DFT results

DFT-r2SCAN gives monoclinic VPaKO<sub>5</sub> [C2/c, #15] a potassium electric field gradient (V<sub>zz</sub>) of 3.00 ×10²¹ V/m², an asymmetry parameter η of the K EFG tensor of 0.80, a magnitude of C<sub>Q</sub>(K) of 4.37 MHz, a highest K NQR frequency of 2.41 MHz, a vanadium electric field gradient (V<sub>zz</sub>) of 5.55 ×10²¹ V/m² and an asymmetry parameter η of the V EFG tensor of 0.69.
DFT-r2SCAN gives trigonal BaZnBe<sub>2</sub>B<sub>2</sub>O<sub>6</sub>F<sub>2</sub> [P-3, #147] a barium electric field gradient (V<sub>zz</sub>) of 7.94 ×10²¹ V/m², an asymmetry parameter η of the Ba EFG tensor of 0.00, a magnitude of C<sub>Q</sub>(Ba) of 45.3 MHz, a highest Ba NQR frequency of 22.7 MHz, a zinc electric field gradient (V<sub>zz</sub>) of -2.42 ×10²¹ V/m² and an asymmetry parameter η of the Zn EFG tensor of 0.00.
r2SCAN+rVV10 gives orthorhombic InCaCsSe<sub>3</sub> [Cmcm, #63] a cesium electric field gradient (V<sub>zz</sub>) of 3.90 ×10²¹ V/m², an asymmetry parameter η of the Cs EFG tensor of 0.23, a magnitude of C<sub>Q</sub>(Cs) of 0.323 MHz, a highest Cs NQR frequency of 0.069 MHz, a calcium electric field gradient (V<sub>zz</sub>) of 1.51 ×10²¹ V/m² and an asymmetry parameter η of the Ca EFG tensor of 0.10.
r2SCAN+rVV10 gives tetragonal SnLa<sub>8</sub>As<sub>5</sub> [I-4, #82] a tin electric field gradient (V<sub>zz</sub>) of 0.25 ×10²¹ V/m² and an asymmetry parameter η of the Sn EFG tensor of 0.00.
r2SCAN+rVV10 gives orthorhombic Ag<sub>2</sub>TlCsCl<sub>4</sub> [I222, #23] a cesium electric field gradient (V<sub>zz</sub>) of 2.60 ×10²¹ V/m², an asymmetry parameter η of the Cs EFG tensor of 0.54, a magnitude of C<sub>Q</sub>(Cs) of 0.215 MHz, a highest Cs NQR frequency of 0.045 MHz, a thallium electric field gradient (V<sub>zz</sub>) of -3.29 ×10²¹ V/m² and an asymmetry parameter η of the Tl EFG tensor of 0.03.
DFT-r2SCAN predicts that tetragonal CuPt<sub>5</sub>Mn<sub>2</sub> [I4/mmm, #139] has a manganese electric field gradient (V<sub>zz</sub>) of 1.80 ×10²¹ V/m², an asymmetry parameter η of the Mn EFG tensor of 0.13, a magnitude of C<sub>Q</sub>(Mn) of 14.4 MHz, a highest Mn NQR frequency of 4.30 MHz, a copper electric field gradient (V<sub>zz</sub>) of -1.73 ×10²¹ V/m² and an asymmetry parameter η of the Cu EFG tensor of 0.00.
r2SCAN+U gives triclinic W<sub>2</sub>AlFeO<sub>8</sub> [P-1, #2] an iron electric field gradient (V<sub>zz</sub>) of -2.96 ×10²¹ V/m², an asymmetry parameter η of the Fe EFG tensor of 0.79, an aluminum electric field gradient (V<sub>zz</sub>) of 1.21 ×10²¹ V/m², an asymmetry parameter η of the Al EFG tensor of 0.25, a magnitude of C<sub>Q</sub>(Al) of 4.30 MHz and a highest Al NQR frequency of 1.27 MHz.
r2SCAN+rVV10 gives monoclinic WTa<sub>2</sub>Se<sub>6</sub> [C2/m, #12] a tantalum electric field gradient (V<sub>zz</sub>) of -16.0 ×10²¹ V/m², an asymmetry parameter η of the Ta EFG tensor of 0.09, a magnitude of C<sub>Q</sub>(Ta) of 1226 MHz, a highest Ta NQR frequency of 263 MHz, a tungsten electric field gradient (V<sub>zz</sub>) of -19.4 ×10²¹ V/m² and an asymmetry parameter η of the W EFG tensor of 0.69.
DFT-r2SCAN gives tetragonal AlPd<sub>3</sub>La<sub>2</sub>Ge<sub>4</sub> [P-4m2, #115] a lanthanum electric field gradient (V<sub>zz</sub>) of 5.95 ×10²¹ V/m², an asymmetry parameter η of the La EFG tensor of 0.30, a magnitude of C<sub>Q</sub>(La) of 29.6 MHz, a highest La NQR frequency of 6.30 MHz, an aluminum electric field gradient (V<sub>zz</sub>) of -1.34 ×10²¹ V/m² and an asymmetry parameter η of the Al EFG tensor of 0.00.
DFT-r2SCAN predicts that tetragonal CuLa<sub>8</sub>Ge<sub>5</sub> [I-4, #82] has a copper electric field gradient (V<sub>zz</sub>) of -7.52 ×10²¹ V/m², an asymmetry parameter η of the Cu EFG tensor of 0.00, a magnitude of C<sub>Q</sub>(Cu) of 40.0 MHz and a highest Cu NQR frequency of 20.0 MHz.
r2SCAN+rVV10 gives monoclinic GaCs<sub>2</sub>BSe<sub>4</sub> [C2, #5] a gallium electric field gradient (V<sub>zz</sub>) of -2.38 ×10²¹ V/m², an asymmetry parameter η of the Ga EFG tensor of 0.39, a magnitude of C<sub>Q</sub>(Ga) of 9.84 MHz, a highest Ga NQR frequency of 5.05 MHz, a boron electric field gradient (V<sub>zz</sub>) of 0.101 ×10²¹ V/m² and an asymmetry parameter η of the B EFG tensor of 0.16.
r2SCAN+U gives trigonal MoMgNaF<sub>6</sub> [P-31c, #163] a fluorine electric field gradient (V<sub>zz</sub>) of 6.74 ×10²¹ V/m² and an asymmetry parameter η of the F EFG tensor of 0.76.
DFT-r2SCAN gives hexagonal Zr<sub>3</sub>Hf<sub>5</sub>Sc [P6<sub>3</sub>/mcm, #193] a scandium electric field gradient (V<sub>zz</sub>) of -0.01 ×10²¹ V/m², a zirconium electric field gradient (V<sub>zz</sub>) of -6.22 ×10²¹ V/m², an asymmetry parameter η of the Zr EFG tensor of 0.75, a magnitude of C<sub>Q</sub>(Zr) of 26.5 MHz and a highest Zr NQR frequency of 7.30 MHz.
r2SCAN+rVV10 gives orthorhombic Bi<sub>2</sub>CaSe<sub>4</sub> [Cmcm, #63] a calcium electric field gradient (V<sub>zz</sub>) of 2.58 ×10²¹ V/m², an asymmetry parameter η of the Ca EFG tensor of 0.47, a magnitude of C<sub>Q</sub>(Ca) of 2.54 MHz, a highest Ca NQR frequency of 0.532 MHz, a bismuth electric field gradient (V<sub>zz</sub>) of -10.3 ×10²¹ V/m² and an asymmetry parameter η of the Bi EFG tensor of 0.24.
DFT-r2SCAN predicts that orthorhombic AlGa<sub>2</sub>Mg<sub>8</sub> [Immm, #71] has a gallium electric field gradient (V<sub>zz</sub>) of -2.92 ×10²¹ V/m², an asymmetry parameter η of the Ga EFG tensor of 0.80, a magnitude of C<sub>Q</sub>(Ga) of 12.1 MHz, a highest Ga NQR frequency of 6.64 MHz, an aluminum electric field gradient (V<sub>zz</sub>) of 0.43 ×10²¹ V/m² and an asymmetry parameter η of the Al EFG tensor of 0.81.
DFT-r2SCAN gives cubic Al<sub>4</sub>ScCa [F-43m, #216] a calcium electric field gradient (V<sub>zz</sub>) of 0.00 ×10²¹ V/m², a scandium electric field gradient (V<sub>zz</sub>) of 0.00 ×10²¹ V/m², an aluminum electric field gradient (V<sub>zz</sub>) of 0.65 ×10²¹ V/m², an asymmetry parameter η of the Al EFG tensor of 0.00, a magnitude of C<sub>Q</sub>(Al) of 2.31 MHz and a highest Al NQR frequency of 0.694 MHz.
r2SCAN+U predicts that orthorhombic MnBi<sub>3</sub>O<sub>6</sub> [Cmc2<sub>1</sub>, #36] has a manganese electric field gradient (V<sub>zz</sub>) of 2.24 ×10²¹ V/m², an asymmetry parameter η of the Mn EFG tensor of 0.02, a magnitude of C<sub>Q</sub>(Mn) of 17.9 MHz and a highest Mn NQR frequency of 5.36 MHz.
r2SCAN+rVV10 gives La2YAuTe5 [Cmc21] an yttrium electric field gradient (V<sub>zz</sub>) of -2.32 ×10²¹ V/m² and an asymmetry parameter η of the Y EFG tensor of 0.64.
DFT-r2SCAN gives tetragonal Ru<sub>2</sub>NbZr [P4/mmm, #123] a zirconium electric field gradient (V<sub>zz</sub>) of -0.46 ×10²¹ V/m², an asymmetry parameter η of the Zr EFG tensor of 0.00, a magnitude of C<sub>Q</sub>(Zr) of 1.98 MHz, a highest Zr NQR frequency of 0.593 MHz, a niobium electric field gradient (V<sub>zz</sub>) of -0.27 ×10²¹ V/m² and an asymmetry parameter η of the Nb EFG tensor of 0.00.
DFT-r2SCAN predicts that TaPd9In2 [P4/mmm] has an indium electric field gradient (V<sub>zz</sub>) of 0.98 ×10²¹ V/m², an asymmetry parameter η of the In EFG tensor of 0.00, a magnitude of C<sub>Q</sub>(In) of 18.2 MHz and a highest In NQR frequency of 3.03 MHz.
r2SCAN+rVV10 gives trigonal LaBaNaBr<sub>6</sub> [P-31c, #163] a bromine electric field gradient (V<sub>zz</sub>) of 6.45 ×10²¹ V/m², an asymmetry parameter η of the Br EFG tensor of 0.89, a magnitude of C<sub>Q</sub>(Br) of 48.2 MHz and a highest Br NQR frequency of 27.1 MHz.
DFT-r2SCAN gives V2Pd6Pt [C2/m] a vanadium electric field gradient (V<sub>zz</sub>) of 1.55 ×10²¹ V/m², an asymmetry parameter η of the V EFG tensor of 0.83, a magnitude of C<sub>Q</sub>(V) of 1.95 MHz and a highest V NQR frequency of 0.387 MHz.
r2SCAN+U predicts that trigonal CoCaBaF<sub>6</sub> [P-31c, #163] has a fluorine electric field gradient (V<sub>zz</sub>) of 4.40 ×10²¹ V/m² and an asymmetry parameter η of the F EFG tensor of 0.32.
DFT-r2SCAN gives ScHf5Si4 [P4/m] a scandium electric field gradient (V<sub>zz</sub>) of 0.23 ×10²¹ V/m², an asymmetry parameter η of the Sc EFG tensor of 0.00, a magnitude of C<sub>Q</sub>(Sc) of 1.23 MHz, a highest Sc NQR frequency of 0.263 MHz, a silicon electric field gradient (V<sub>zz</sub>) of 2.05 ×10²¹ V/m² and an asymmetry parameter η of the Si EFG tensor of 0.03.
DFT-r2SCAN predicts that monoclinic PdIr<sub>3</sub>Zr<sub>4</sub> [Pm, #6] has a palladium electric field gradient (V<sub>zz</sub>) of -4.48 ×10²¹ V/m², an asymmetry parameter η of the Pd EFG tensor of 0.58, a magnitude of C<sub>Q</sub>(Pd) of 71.5 MHz and a highest Pd NQR frequency of 20.3 MHz.
r2SCAN+U gives monoclinic RaCrP<sub>2</sub>O<sub>8</sub> [C2/m, #12] a phosphorus electric field gradient (V<sub>zz</sub>) of -2.27 ×10²¹ V/m² and an asymmetry parameter η of the P EFG tensor of 0.68.
DFT-r2SCAN gives Ti2V4Fe3C3 [C2/c] a titanium electric field gradient (V<sub>zz</sub>) of 2.23 ×10²¹ V/m², an asymmetry parameter η of the Ti EFG tensor of 0.42, a magnitude of C<sub>Q</sub>(Ti) of 13.3 MHz and a highest Ti NQR frequency of 2.80 MHz.
r2SCAN+rVV10 predicts that rhombohedral InTl<sub>2</sub>NaBr<sub>6</sub> [R-3, #148] has a sodium electric field gradient (V<sub>zz</sub>) of 0.25 ×10²¹ V/m², an asymmetry parameter η of the Na EFG tensor of 0.00, a magnitude of C<sub>Q</sub>(Na) of 0.638 MHz, a highest Na NQR frequency of 0.319 MHz, a thallium electric field gradient (V<sub>zz</sub>) of 6.47 ×10²¹ V/m² and an asymmetry parameter η of the Tl EFG tensor of 0.00.
DFT-r2SCAN predicts that orthorhombic Ga<sub>7</sub>Cu<sub>5</sub>Ca [Imm2, #44] has a calcium electric field gradient (V<sub>zz</sub>) of -0.47 ×10²¹ V/m², an asymmetry parameter η of the Ca EFG tensor of 0.83, a magnitude of C<sub>Q</sub>(Ca) of 0.468 MHz and a highest Ca NQR frequency of 0.093 MHz.
DFT-r2SCAN gives tetragonal Sn<sub>3</sub>Pt<sub>12</sub>Co [P4/mmm, #123] a cobalt electric field gradient (V<sub>zz</sub>) of -3.37 ×10²¹ V/m², an asymmetry parameter η of the Co EFG tensor of 0.00, a magnitude of C<sub>Q</sub>(Co) of 34.2 MHz and a highest Co NQR frequency of 7.33 MHz.
DFT-r2SCAN gives tetragonal CuPd<sub>3</sub>Fe<sub>2</sub> [P4/mmm, #123] an iron electric field gradient (V<sub>zz</sub>) of 3.05 ×10²¹ V/m², an asymmetry parameter η of the Fe EFG tensor of 0.00, a copper electric field gradient (V<sub>zz</sub>) of -0.49 ×10²¹ V/m², an asymmetry parameter η of the Cu EFG tensor of 0.00, a magnitude of C<sub>Q</sub>(Cu) of 2.61 MHz and a highest Cu NQR frequency of 1.30 MHz.
r2SCAN+U predicts that triclinic FeNi<sub>3</sub>Li<sub>3</sub>O<sub>8</sub> [P-1, #2] has an iron electric field gradient (V<sub>zz</sub>) of -3.92 ×10²¹ V/m² and an asymmetry parameter η of the Fe EFG tensor of 0.92.